CaHfO3–PbHf0.25Sn0.75O3 heterointerface grown on CaHfO3(001) | a dielectric-dependent hybrid + spin-orbit coupling | valence band step from PbHf0.25Sn0.75O3 to CaHfO3: -0.868 eV | theoretical E_g(CaHfO3): 6.698 eV | theoretical E_g(PbHf0.25Sn0.75O3): 3.348 eV